First-principles data

When the lithium manganese titanium oxide LiMnTiO4 (C2/c) is calculated with r2SCAN meta-GGA, the mass per unit volume is 3.93 g cm⁻³, the energy relative to competing phases is 25 meV per atom and the cohesive energy of the solid is 5.64 eV atom⁻¹.
When Nb2CP (P63/mmc) is calculated with r2SCAN meta-GGA, the average on-site IFC (Nb) is 246 N/m, the average on-site IFC (C) is 224 N/m and the average on-site IFC (P) is 201 N/m.